Calculated properties

InTh (space group I4/mmm) / PBEsol / unit cell volume 436.5 Å³ / number of formula units Z 8 / volume per atom 27.28 Å³